NbSbO4 (space group Pna21, no. 33) was studied in r²SCAN, static, by perturbation theory, where its static Kurtz–Perry effective NLO coefficient dKP equals 4.01 pm/V and its max. static d_eff (all polarizations parallel) equals 6.65 pm/V.